Calculated properties

With r2SCAN, we obtain for LaSH [P-6m2, hexagonal] a Debye temperature from elastic constants of 401.3 K.
Calculations on the point defect Sn(Te) in ordered ZnTe0.8Se0.2 [P3m1, trigonal] with r2SCAN+rVV10, against HSE06's band edges yield a donor ionization energy ΔED from the conduction band edge of 1.49 eV, an EA − EV of 0.85 eV and a deepest defect level measured from the nearest band edge of 0.66 eV.
Calculations on Sn3Pd8 [C2/m, monoclinic] with PBEsol yield a volume per atom of 15.9 Å³/atom.
With r2SCAN, we obtain for Sn2ZnAuSr2 [P-6m2, hexagonal] a volume per atom of 28.8 Å³/atom.